DFT results

TiAs (P-6m2); HISS; unit cell volume 34.35 Å³; number of formula units Z 1
Pb4Se3S (Pm-3m); PET-OMAD-S (machine-learned potential); unit cell volume (8 atoms) 222.3 Å³
PtTaSe4 (C2/m); r2SCAN+rVV10; unit-cell volume (12 atoms) 274.2 Å³
TiPtCu2 (I4/mmm); DFT (LDA); unit cell volume (8 atoms) 103.5 Å³
YNbF6 (P-1); r2SCAN+rVV10; volume of the unit cell 429.4 Å³; number of atoms in the cell 32
Cs24Sn7As2Te23 (P1); HSEsol; volume of the unit cell (56 atoms) 2543 Å³
SrSnSe2 (P4/nmm); optB86b-vdW; cell volume 231.6 Å³; number of formula units Z 2
InAlO3 (R32); DFT (LDA); conventional cell volume (hexagonal axes, Z = 6) 311.5 Å³; volume per atom 10.38 Å³
AuAg (R-3m); DFT-PBEsol; conventional cell volume (hexagonal axes) 100.7 Å³; number of atoms in the cell 6
YSn2N3 (P-3m1); DFT-HSE06; cell volume V (6 atoms) 85.48 Å³
Zn2Sc2Zr (I4/mmm); DFT-PBEsol; cell volume (10 atoms) 190.6 Å³; volume per atom 19.06 Å³
CsLiTa2O6 (R3m); DFT-PBE; unit cell volume (hexagonal axes, 30 atoms) 411.8 Å³
NaMoO2 (P-1); r2SCAN+U; cell volume V (Z = 4) 169.6 Å³
NbRuMo4 (P3m1); DFT-HSE06; volume of the conventional unit cell 92.51 Å³; number of atoms in the cell 6
Ti2Ni9As (P4/mmm); DFT-r2SCAN; unit-cell volume 135.8 Å³; number of atoms in the cell 12; volume per atom 11.32 Å³
CsBrF6 (R-3m); DFT-PBEsol (remark: doubtful: two programs disagree under PBEsol); unit cell volume (hexagonal axes) 451.5 Å³; number of atoms in the cell 24
GeV2O4 (Fd-3m); r2SCAN+U; cell volume (Z = 8) 598.6 Å³; volume per atom 10.69 Å³
TmAuAl4Ge2 (R-3m); DFT-r2SCAN; unit cell volume (hexagonal axes) 466.1 Å³; number of formula units Z 3
CsRb2Cl3 (P-3m1); DFT-PBEsol; unit cell volume (6 atoms) 221.7 Å³; volume per atom 36.95 Å³
RbKSc2As2O (I4mm); SevenNet-l3i5 (machine-learned potential); cell volume 338.4 Å³; number of formula units Z 2
Mn2Al (I4/mmm); DFT-r2SCAN; unit-cell volume 81.06 Å³; number of formula units Z 2
CaSn2Se3 (Immm); DFT (LDA); cell volume V (12 atoms) 307.6 Å³; volume per atom 25.64 Å³
CdMoN2 (P6_3/mmc); SevenNet-0 (machine-learned potential); unit cell volume 88.09 Å³; number of atoms in the cell 8
HfVGa (P4/nmm); DFT-r2SCAN; unit cell volume (Z = 2) 100.2 Å³